{"compound": "Mn3Si4", "space_group": "I4/mmm", "system": "spins alternating (110) planes", "method": "DFT-r2SCAN", "calculated band gap [eV]": 0.00}
{"compound": "Ti₂MnIr₂PdAl₂", "space_group": "P4̄m2, no. 115", "system": "(001) in-plane biaxial strain of +2.4%", "method": "DFT-HSE06", "density of states within about 0.2 eV of the Fermi energy [states/eV per atom]": 0.206}
{"compound": "Sc₂Ru₅GaB₂", "space_group": "P4/mbm, no. 127", "method": "DFT-r2SCAN", "unscreened free-electron (Drude) plasma energy [eV]": 3.77, "minimum principal-axis bare plasma energy ħω_p,min [eV]": 2.31, "energy of the lowest plasmon mode [eV]": 21.70, "Q_LSP (−ε′/ε″) at 633 nm": 0.02, "solar absorptance αs (opaque) [%]": 43, "visible transmittance T_vis at a film thickness of 10 nm [%]": 38}
{"compound": "Sr₅Al₅Sn", "space_group": "P6̄m2, no. 187", "system": "(0001) facet", "method": "DFT-r2SCAN", "specific surface energy [J/m2]": 0.61}